{"formula": "KTlTe2", "sg": "I4/mcm", "xc": "HSE06 with spin-orbit coupling", "band gap by HSE06 with spin-orbit coupling [eV]": 0.41, "inversion energy by HSE06 (negative if inverted) [eV]": 0.94}
{"formula": "BaMgGe", "sg": "No. 129", "xc": "HSE06 with spin-orbit coupling", "band gap by HSE06 with spin-orbit coupling [eV]": 0.00, "inversion energy by HSE06 (negative if inverted) [eV]": -0.37}
{"formula": "RbNa2Au3Bi2", "sg": "No. 166", "xc": "HSE06 with spin-orbit coupling", "band gap by HSE06 with spin-orbit coupling [eV]": 0.00, "inversion energy by HSE06 (negative if inverted) [eV]": -0.32, "topological band gap by HSE06 [eV]": 0.00}